First-principles data

Crystal; Space group; System; Theory; Result
Ta2FeRh; P4/mmm; -; r2SCAN meta-GGA; "ratio of absorption cross-section to particle volume for a small sphere suspended in water at wavelengths of 400 to 700 nm 13 μm²/μm³; ratio of absorption cross-section to particle volume for a small sphere suspended in water at wavelengths of 700 to 1350 nm 4.5 μm²/μm³"
CdGa2Se3Te; P1, no. 1; -; r²SCAN+D3(BJ)-ATM; "average ε_∞ 7.068; directionally averaged long-wavelength refractive index 2.659"
Al2BiSb; I-42d; O on Sb's site; r²SCAN+rVV10 with HSE06 band edges; "E(1+/1-) - E_VBM 0.42 eV; E_CBM - E(1+/1-) 0.84 eV"
TlAgTcCl6; P-31c; -; r²SCAN+rVV10; total magnetic moment per atom 0.00 Bohr magnetons per atom